Within HSE06, TiCrRhGa [F-43m] is found to have a calculated spin-resolved band gap (one channel) of 1.47 eV.
Within HSE06, IrBa2O4 [I41/acd, No. 142] is found to have a calculated spin-resolved band gap (one channel) of 1.63 eV.